Calculated properties

Fm-3m BaF2(110) on P21/m TiS3(001) by r²SCAN+rVV10 with HSE06 band edges => band offset VBM(film) − VBM(substrate) -2.69 eV, band offset CBM(film) − CBM(substrate) 5.06 eV
monoclinic BaBiO3(010)/TiO2(110) [P42/mnm] heterojunction by r²SCAN+rVV10 with HSE06 band edges => band offset VBM(film) − VBM(substrate) 1.50 eV, band offset CBM(film) − CBM(substrate) -1.29 eV
tetragonal InGaSb2(112) [zincblende (110)]/tetragonal CdSnAs2(110) heterojunction, fit 2 by hybrid DFT (HSE06) (remark: not checked against measurements) => band offset VBM(film) − VBM(substrate) 0.64 eV, band offset CBM(film) − CBM(substrate) 0.56 eV
P-6m2 GaSe(0001) on P63mc ZnO(0001)A by r²SCAN+rVV10 with HSE06 band edges => band offset VBM(film) − VBM(substrate) 1.32 eV, band offset CBM(film) − CBM(substrate) 0.579 eV
cubic CsF(100)/hexagonal InN(11-20) heterojunction by r²SCAN+rVV10 with HSE06 band edges => band offset VBM(film) − VBM(substrate) -4.05 eV, band offset CBM(film) − CBM(substrate) 2.62 eV
cubic InP(110)/cubic PbSe(110) heterojunction by r²SCAN+rVV10 with HSE06 band edges => band offset VBM(film) − VBM(substrate) -0.37 eV
cubic TiCoSb(110)/orthorhombic Sb2Se3(100) heterojunction by r²SCAN+rVV10 with HSE06 band edges => band offset VBM(film) − VBM(substrate) 0.477 eV, band offset CBM(film) − CBM(substrate) 0.536 eV
hexagonal CdS(10-10)/tetragonal BaS3(101) heterojunction, fit 2 by r²SCAN+rVV10 with HSE06 band edges => band offset VBM(film) − VBM(substrate) -0.445 eV, band offset CBM(film) − CBM(substrate) -0.705 eV
tetragonal WO3(001)/cubic Si(100) heterojunction by r²SCAN+rVV10 with HSE06 band edges => band offset VBM(film) − VBM(substrate) -1.74 eV, band offset CBM(film) − CBM(substrate) -1.19 eV
hexagonal BN(0001)/cubic CdTe(111)B heterojunction, fit 3 by r²SCAN+rVV10 with HSE06 band edges => band offset VBM(film) − VBM(substrate) -2.43 eV, band offset CBM(film) − CBM(substrate) 1.79 eV
trigonal AgScSe2(10-12)/monoclinic HfS3(001) heterojunction by r²SCAN+rVV10 with HSE06 band edges => band offset VBM(film) − VBM(substrate) 1.76 eV, band offset CBM(film) − CBM(substrate) 1.17 eV
Pnma SrHfO3(010) on Fm-3m GeTe(100) by r²SCAN+rVV10 with HSE06 band edges => band offset VBM(film) − VBM(substrate) -3.69 eV, band offset CBM(film) − CBM(substrate) 1.77 eV